Calculated properties

Cu$_{2}$ZnAsS$_{4}$ in I$\bar{4}$2m by r2SCAN → reflectance at a wavelength of 450 nm 30 %, reflectance at a wavelength of 550 nm 28 %, reflectance at a wavelength of 633 nm 30 %, reflectance at a wavelength of 650 nm 29 %